Simulation summary

Compound & Symmetry & Functional & Result \\
\hline
LaSe(100)/CoB(001) interface & - & r2SCAN+rVV10 & work of separation 2.37 J/m²; shortest distance across 2.34 Å; contact potential -3.01 eV \\
In2B2P3Sb & R3m, rhombohedral & PET-MAD-S 1.6 (machine-learned potential) & shear modulus (Hill average) 42.47 GPa; Young's modulus (Hill average) 108.7 GPa; elastic constant C11 136.2 GPa; elastic constant C12 48.74 GPa; elastic constant C13 44.26 GPa; elastic constant C33 204.8 GPa \\